Computed values

| Crystal | Space group | Functional | Plasma frequency [eV] | Rms Fermi velocity [×10⁵ m/s] | Resistivity times mean free path [×10⁻¹⁶ Ω m²] | Lowest plasma frequency [eV] | Highest plasma frequency [eV] | Resistivity times mean free path along best axis [×10⁻¹⁶ Ω m²] |
|---|---|---|---|---|---|---|---|---|
| CrNi3Pt | C2/m, no. 12 | r²SCAN | 3.13 | 2.21 | 13.4 | 2.56 | 3.48 | 11.2 |